Calculated properties

SrPd2GeP (I4mm) was studied in PBEsol+DMFT, where its electronic heat capacity coefficient γ equals 4.295 mJ/(mol K²).